Computed values

Crystal	Space group	Theory	Unit cell volume (40 atoms) [Å³]
monoclinic Ge₅SSe₄	C2/m, no. 12	HSE06+D3	888.8